Calculated properties

When Ta3Sb4 in C2/m is calculated with r²SCAN+rVV10, the density is 10.87 g/cm³, the energy above competing phases is 187 meV/atom, the cohesive energy is 5.20 eV/atom and the states at Fermi level is 0.46 per eV per atom. We ran r²SCAN on Sc5Te in P4/mmm and found that its shear modulus is 43 GPa. When tetragonal TiIr (-0.8% uniaxial strain along [110]) is calculated with HSE, the density of states within about 0.2 eV of the Fermi level is 0.577 states/eV per atom, the mean Fermi velocity is 5.845 10⁵ m/s, the energy relative to the unstrained cell is 0.583 meV/atom and the uniaxial stress, positive in tension is -1.583 GPa. When hole transport in t-selenium is calculated with r²SCAN + SOC (remark: The undoped crystal's own electrons and holes change the coefficient by 10 μV/K or more up to 10¹⁸ per cm³ at 900 K, and the second set's often at heavier doping and lower temperature too. Those values hang on the gap, and on giving electrons and holes the same relaxation time. r2SCAN usually makes a gap too narrow. HSE06 gives these bands a gap of 1.54 eV), the Seebeck coefficient at 900 K (doping 1e+18 per cm³) is 648 μV/K, the Seebeck coefficient at 900 K (doping 1e+19 per cm³) is 527 μV/K, the Seebeck coefficient at 900 K (doping 1e+20 per cm³) is 329 μV/K and the Seebeck coefficient at 900 K (doping 1e+21 per cm³) is 134 μV/K.